Calculated properties

With PBEsol+DMFT, we obtain for Pd<sub>3</sub>V (Pm-3m) (+1.5% [111] uniaxial strain) (remark: not the ground state) an electronic heat capacity coefficient of 74.60 mJ/(mol K²).

Calculations on IrLi<sub>2</sub>Si<sub>3</sub> (P6<sub>3</sub>/mmc) with r2SCAN yield a superconducting pairing gap of 0.35 meV, a spread in the pairing gap Δ of 52 %, a London penetration depth λ<sub>L</sub> of 58 nm, a coherence length of 250 nm, a γ (with electron-phonon mass enhancement) of 5.3 mJ/(K² mol of formula units) and an electronic density of states N(E<sub>F</sub>) for both spin directions of 0.25 per eV per atom. When IrLi2Si3 (trigonal, P31c) is measured, the Sommerfeld coefficient is 5.298 mJ/(mol K²) (specific heat).

Calculations on InFe<sub>2</sub>Ti (P4/mmm) with PBEsol+DMFT yield an electronic heat capacity coefficient of 56.88 mJ/(mol K²).

Calculations on Co<sub>2</sub>Mg<sub>2</sub>Sc<sub>7</sub> (Imm2) with r2SCAN yield an E above hull of 121 meV atom⁻¹, a cohesive energy of 3.78 eV atom⁻¹, a density of states at the Fermi level of 0.80 per eV per atom, a band-structure Sommerfeld coefficient γ<sub>band</sub> of 20.8 mJ/(mol K²) and a theoretical density of 3.31 g/cm³.

With r2SCAN+U, we obtain for ZrNiTeO<sub>6</sub> (P-31c) a vibrational entropy S<sub>vib</sub> at T = 50 K of 11.7 J/(mol K), a vibrational entropy S<sub>vib</sub> at T = 100 K of 40.5 J/(mol K), a vibrational entropy S<sub>vib</sub> at T = 200 K of 106.2 J/(mol K), a vibrational entropy S<sub>vib</sub> at T = 298 K of 165.6 J/(mol K), a vibrational entropy S<sub>vib</sub> at T = 600 K of 297.9 J/(mol K) and a vibrational entropy S<sub>vib</sub> at T = 1000 K of 406.8 J/(mol K).

With PBEsol+DMFT, we obtain for FeY<sub>5</sub>Te<sub>4</sub> (I4/m) an electronic heat capacity coefficient of 28.26 mJ/(mol K²).

With PBEsol+DMFT, we obtain for Hf4TiZn5 (P4/mmm) an electronic heat capacity coefficient of 6.53 mJ/(mol K²).

Calculations on ScGaS3 (Pnma) with r2SCAN yield a constant-volume heat capacity (Cv, 50 K) of 23.0 J/(mol K), a constant-volume heat capacity (Cv, 100 K) of 58.5 J/(mol K), a constant-volume heat capacity (Cv, 200 K) of 97.5 J/(mol K), a constant-volume heat capacity (Cv, 298 K) of 111.0 J/(mol K), a constant-volume heat capacity (Cv, 600 K) of 121.0 J/(mol K) and a constant-volume heat capacity (Cv, 1000 K) of 123.5 J/(mol K).

With r2SCAN, we obtain for CrMoB<sub>2</sub> (I4<sub>1</sub>md) an E above hull of 29 meV atom⁻¹, a cohesive energy of 5.82 eV atom⁻¹, a density of states at the Fermi level of 0.48 per eV per atom, a band-structure Sommerfeld coefficient γ<sub>band</sub> of 4.56 mJ/(mol K²) and a theoretical density of 7.48 g/cm³.

With r2SCAN, we obtain for FeNb<sub>3</sub>N (Cmcm) an E above hull of 78 meV atom⁻¹, a cohesive energy of 6.32 eV atom⁻¹, a density of states at the Fermi level of 0.67 per eV per atom, a band-structure Sommerfeld coefficient γ<sub>band</sub> of 7.90 mJ/(mol K²) and a theoretical density of 8.26 g/cm³.

With r2SCAN+rVV10, we obtain for Ba<sub>8</sub>Sb<sub>5</sub>Te (I-4) an E above hull of 15 meV atom⁻¹, a cohesive energy of 3.88 eV atom⁻¹, a density of states at the Fermi level of 0.71 per eV per atom, a band-structure Sommerfeld coefficient γ<sub>band</sub> of 23.4 mJ/(mol K²), a theoretical density of 5.35 g/cm³ and a formation enthalpy with spin-orbit coupling of -1.437 eV atom⁻¹.

With r2SCAN, we obtain for Ru<sub>2</sub>ZnO<sub>6</sub> (P321) a vibrational entropy S<sub>vib</sub> at T = 50 K of 5.4 J/(mol K), a vibrational entropy S<sub>vib</sub> at T = 100 K of 27.0 J/(mol K), a vibrational entropy S<sub>vib</sub> at T = 200 K of 90.0 J/(mol K), a vibrational entropy S<sub>vib</sub> at T = 298 K of 149.4 J/(mol K), a vibrational entropy S<sub>vib</sub> at T = 600 K of 283.5 J/(mol K) and a vibrational entropy S<sub>vib</sub> at T = 1000 K of 392.4 J/(mol K).

With PBEsol+DMFT, we obtain for TiHf<sub>2</sub>Mg (P4/mmm) an electronic heat capacity coefficient of 11.652 mJ/(mol K²).

With r2SCAN, we obtain for CuHf<sub>3</sub>N (Cmcm) an E above hull of 0.0 meV atom⁻¹, a cohesive energy of 6.50 eV atom⁻¹, a density of states at the Fermi level of 0.60 per eV per atom, a band-structure Sommerfeld coefficient γ<sub>band</sub> of 7.05 mJ/(mol K²), a theoretical density of 12.87 g/cm³ and a formation enthalpy with spin-orbit coupling of -0.949 eV atom⁻¹.

With r2SCAN, we obtain for SnCu<sub>4</sub>Hf (F-43m) an E above hull of 114 meV atom⁻¹, a cohesive energy of 4.23 eV atom⁻¹, a density of states at the Fermi level of 0.72 per eV per atom, a band-structure Sommerfeld coefficient γ<sub>band</sub> of 10.14 mJ/(mol K²), a theoretical density of 10.46 g/cm³ and a formation enthalpy with spin-orbit coupling of -0.032 eV atom⁻¹.

Calculations on YCo (Cmcm) with PBEsol+DMFT yield an electronic heat capacity coefficient of 4.836 mJ/(mol K²).

Calculations on VBaS<sub>3</sub> (Pm-3m) (at p = 2 GPa) with PBEsol+DMFT yield an electronic heat capacity coefficient of 8.240 mJ/(mol K²).

Calculations on SnZn<sub>2</sub>Y<sub>5</sub> (I4/mcm) with r2SCAN yield an E above hull of 4 meV atom⁻¹, a cohesive energy of 3.84 eV atom⁻¹, a density of states at the Fermi level of 0.55 per eV per atom, a band-structure Sommerfeld coefficient γ<sub>band</sub> of 10.40 mJ/(mol K²), a theoretical density of 5.45 g/cm³ and a formation enthalpy with spin-orbit coupling of -0.486 eV atom⁻¹.

Calculations on Cu<sub>2</sub>Pt<sub>2</sub>Ni (C2/m) with r2SCAN yield an E above hull of 47 meV atom⁻¹, a cohesive energy of 4.87 eV atom⁻¹, a density of states at the Fermi level of 0.62 per eV per atom, a band-structure Sommerfeld coefficient γ<sub>band</sub> of 7.25 mJ/(mol K²), a theoretical density of 14.7 g/cm³ and a formation enthalpy with spin-orbit coupling of -0.101 eV atom⁻¹.

With r2SCAN, we obtain for NiCaC<sub>2</sub> (Amm2) a softest optical mode frequency at q = 0 (negative if unstable) of 216.1 1/cm, an α<sub>V</sub>/3 (300 K) of 9.778 ppm/°C, a heat-capacity-weighted average of the mode Grüneisen parameters at 300 K of 1.306, an isobaric heat capacity at 300 K of 75.48 J/(mol K) and a S_298.15 of 72.84 J/(mol K).

Calculations on Zn<sub>4</sub>NiZr (Pmma) with PBEsol+DMFT at 600 K with a fixed double counting yield a relative DMFT spectral weight of the magnetic ions at the poorer gap edge (taken as 0 for no gap or a gap set by a wide band) of 0.00 % and an electronic heat capacity coefficient by DMFT of 7.14 mJ/(mol K²).

With r2SCAN, we obtain for Fe<sub>0.6</sub>Co<sub>0.24</sub>P<sub>0.16</sub> glass (remark: a learned potential made the glass) a S<sub>vib</sub> at T = 300 K of 3.42 k_B per atom and a ZPVE of 39.5 meV atom⁻¹.

Calculations on Pt<sub>3</sub>Co<sub>2</sub>La (Cmmm) with PBEsol+DMFT yield an electronic heat capacity coefficient of 81.54 mJ/(mol K²).

With r2SCAN, we obtain for Ga<sub>3</sub>Zn<sub>3</sub>Hf (R-3m) an E above hull of 47 meV atom⁻¹, a cohesive energy of 2.95 eV atom⁻¹, a density of states at the Fermi level of 0.27 per eV per atom, a band-structure Sommerfeld coefficient γ<sub>band</sub> of 4.48 mJ/(mol K²), a theoretical density of 7.82 g/cm³ and a formation enthalpy with spin-orbit coupling of -0.193 eV atom⁻¹.